DFT results

formula & space group & functional & result \\
\hline
Mg2HfZr3N6 & #12 & r2SCAN & hafnium 5d density of states at the Fermi energy per eV per hafnium atom 0.39; zirconium 4d density of states at the Fermi energy per eV per zirconium atom 0.54; nitrogen 2p density of states at the Fermi energy per eV per nitrogen atom 0.096 \\
Ca2CoB10 & #55 & r2SCAN & calcium 3d density of states at the Fermi energy per eV per calcium atom 0.024; cobalt 3d density of states at the Fermi energy per eV per cobalt atom 0.42; boron 2p density of states at the Fermi energy per eV per boron atom 0.013 \\
SrZn2Ga3 & #191 & r2SCAN & strontium 4d density of states at the Fermi energy per eV per strontium atom 0.34; zinc 3d density of states at the Fermi energy per eV per zinc atom 0.012; gallium 4s density of states at the Fermi energy per eV per gallium atom 0.10; gallium 4p density of states at the Fermi energy per eV per gallium atom 0.33 \\
Ca2ScO3 & #71 & r2SCAN & calcium 3d density of states at the Fermi energy per eV per calcium atom 0.27; scandium 3d density of states at the Fermi energy per eV per scandium atom 0.98; oxygen 2p density of states at the Fermi energy per eV per oxygen atom 0.038 \\